## Sr2HgO2Cl2 (C2/m)
DFT (r2SCAN) results
cell volume V (14 atoms): 309.7 Å³

## Th2Au (I4/mcm)
r2SCAN+rVV10 results
cell volume V: 330.0 Å³
number of atoms in the cell: 12
volume per atom: 27.50 Å³

## TaMo2Pt (Ama2)
DFT (r2SCAN) results
cell volume V: 257.3 Å³
number of formula units Z: 4

## La2Ni4CuSi3 (P-4m2)
DFT-PBEsol results
cell volume V (Z = 1): 157.1 Å³

## CeBr3 (Cmcm)
r2SCAN+D3(BJ) results
cell volume V (16 atoms): 482.5 Å³

## bcc K
rVV10 results
cell volume V (2 atoms): 135.4 Å³
volume per atom: 67.69 Å³

## ScAlN2 (P-6m2)
DFT (r2SCAN) results
cell volume V: 46.81 Å³
number of atoms in the cell: 4

## NaGeN (P63mc)
AM05 results
cell volume V: 84.93 Å³
number of formula units Z: 2

## TlInF6 (P1)
DFT (r2SCAN) results
cell volume V: 301.2 Å³
number of atoms in the cell: 24
volume per atom: 12.55 Å³

## CdGa4P4Se (R3m)
DFT (LDA) results
cell volume V (hexagonal axes): 630.7 Å³
number of atoms in the cell: 30

## BiAlO3 (R3m)
vdW-DF3-opt2 results
cell volume V (hexagonal axes): 169.2 Å³
number of atoms in the cell: 15

## Ge5Si3 (R3m)
DFT-PBEsol results
cell volume V (hexagonal axes): 518.5 Å³
number of formula units Z: 3

## Ti4Si3Ge (Cmmm)
PET-MAD-S 1.6 (machine-learned potential) results
cell volume V: 237.6 Å³
number of formula units Z: 2
volume per atom: 14.85 Å³

## Cu5Sn4 (I4/mmm)
DFT (r2SCAN) results
cell volume V (Z = 2): 319.5 Å³

## NaAuF2 (P21/m)
DFT-PBEsol results
cell volume V (Z = 2): 110.7 Å³

## Hf3ZrSe8 (Amm2)
SevenNet-0 (machine-learned potential) results
cell volume V: 565.7 Å³
number of formula units Z: 2